Computed values

Task: estimate the DFT (r2SCAN) result for silicon(IV) oxide [P21/c].
Answer: 3p orbital population per Si atom (occupied states) 0.9, centre of gravity of the occupied Si 3p states with respect to the top of the valence band -4.63 eV, 2p orbital population per O atom (occupied states) 5.2 and centre of gravity of the occupied O 2p states with respect to the top of the valence band -2.76 eV

Q: What does DFT (r2SCAN) give for LaMnB4 [Pbam]?
A: The 2p orbital population per B atom (occupied states) is 2.5 and the band center ε_2p − EF of occupied B states is -4.01 eV.

Task: estimate the r²SCAN+rVV10 result for CoVTe4 [P2/m].
Answer: 5p orbital population per Te atom (occupied states) 4.2 and band center ε_5p − EF of occupied Te states -2.97 eV

Task: estimate the DFT (r2SCAN) result for Ag4SeS [P4mm].
Answer: 4d orbital population per Ag atom (occupied states) 9.8, centre of gravity of the occupied Ag 4d states with respect to the top of the valence band -3.92 eV, 4p orbital population per Se atom (occupied states) 4.8, centre of gravity of the occupied Se 4p states with respect to the top of the valence band -2.98 eV, 3p orbital population per S atom (occupied states) 4.9 and centre of gravity of the occupied S 3p states with respect to the top of the valence band -3.13 eV

Task: estimate the DFT (r2SCAN) result for Y2Ir5B2 [R-3m].
Answer: 4d orbital population per Y atom (occupied states) 2.1, band center ε_4d − EF of occupied Y states -2.70 eV, 5d orbital population per Ir atom (occupied states) 7.9, band center ε_5d − EF of occupied Ir states -3.12 eV, 2p orbital population per B atom (occupied states) 2.5 and band center ε_2p − EF of occupied B states -4.94 eV

Task: estimate the r²SCAN+rVV10 result for CsH3PO3F [P21/c].
Answer: 5p orbital population per Cs atom (occupied states) 6.0, centre of gravity of the occupied Cs 5p states with respect to the top of the valence band -5.05 eV, 1s orbital population per H atom (occupied states) 0.6, centre of gravity of the occupied H 1s states with respect to the top of the valence band -4.74 eV, 3p orbital population per P atom (occupied states) 1.5 and centre of gravity of the occupied P 3p states with respect to the top of the valence band -4.86 eV

Task: estimate the DFT (r2SCAN) result for LiNb4O6 [Pmmm].
Answer: 4d orbital population per Nb atom (occupied states) 3.3, band center ε_4d − EF of occupied Nb states -3.72 eV, 2p orbital population per O atom (occupied states) 4.9 and band center ε_2p − EF of occupied O states -5.50 eV

Q: What does r²SCAN+rVV10 give for C6H6N4S4 [C2/c]?
A: The 3p orbital population per S atom (occupied states) is 3.8 and the centre of gravity of the occupied S 3p states with respect to the top of the valence band is -3.28 eV.

Task: estimate the DFT (r2SCAN) result for Sc2Mg3Hf2 [Cmmm].
Answer: 3d orbital population per Sc atom (occupied states) 1.9, band center ε_3d − EF of occupied Sc states -1.07 eV, 5d orbital population per Hf atom (occupied states) 3.3 and band center ε_5d − EF of occupied Hf states -1.32 eV

Q: What does r²SCAN+U give for Tl2CuNiCl6 [I4/mmm]?
A: The 6s orbital population per Tl atom (occupied states) is 2.0, the centre of gravity of the occupied Tl 6s states with respect to the top of the valence band is -2.72 eV, the 6p orbital population per Tl atom (occupied states) is 0.7, the 3d orbital population per Cu atom (occupied states) is 9.4, the centre of gravity of the occupied Cu 3d states with respect to the top of the valence band is -3.43 eV and the 3d orbital population per Ni atom (occupied states) is 8.3.

Q: What does DFT (r2SCAN) give for Hf2Pt9Sn [P4/mmm]?
A: The 5p orbital population per Sn atom (occupied states) is 2.5 and the band center ε_5p − EF of occupied Sn states is -5.35 eV.

Q: What does DFT (r2SCAN) give for Nb6AlSn [Pm-3]?
A: The 4d orbital population per Nb atom (occupied states) is 4.3, the band center ε_4d − EF of occupied Nb states is -1.79 eV, the 3p orbital population per Al atom (occupied states) is 2.2, the band center ε_3p − EF of occupied Al states is -2.41 eV, the 5s orbital population per Sn atom (occupied states) is 1.2 and the band center ε_5s − EF of occupied Sn states is -8.43 eV.

Q: What does DFT (r2SCAN) give for ThMo2Si2C [P4/mmm]?
A: The 6d orbital population per Th atom (occupied states) is 2.6, the 5f orbital population per Th atom (occupied states) is 0.7, the band center ε_5f − EF of occupied Th states is -1.85 eV, the 4d orbital population per Mo atom (occupied states) is 5.3, the band center ε_4d − EF of occupied Mo states is -3.13 eV and the 3p orbital population per Si atom (occupied states) is 2.7.

Task: estimate the DFT (r2SCAN) result for Nb6CuGa [Pm-3].
Answer: 4p orbital population per Ga atom (occupied states) 2.3 and band center ε_4p − EF of occupied Ga states -2.83 eV

Q: What does r²SCAN+rVV10 give for Cs2TlYBr6 [P21/c]?
A: The 4p orbital population per Br atom (occupied states) is 5.5 and the centre of gravity of the occupied Br 4p states with respect to the top of the valence band is -1.48 eV.

Task: estimate the DFT (r2SCAN) result for PbHfS3 [Pnma].
Answer: 6s orbital population per Pb atom (occupied states) 1.9, centre of gravity of the occupied Pb 6s states with respect to the top of the valence band -6.69 eV, 6p orbital population per Pb atom (occupied states) 1.5, 5d orbital population per Hf atom (occupied states) 2.5, 3p orbital population per S atom (occupied states) 4.7 and centre of gravity of the occupied S 3p states with respect to the top of the valence band -2.24 eV